We ran the Bethe-Salpeter equation (on r²SCAN's bands) on hexagonal Cl1 Cs3 O1 (P6₃/mmc, no. 194) and found that its S1 exciton binding energy (BSE) is 0.562 eV and its energy of the lowest singlet exciton relative to the lowest triplet is 11.3 meV.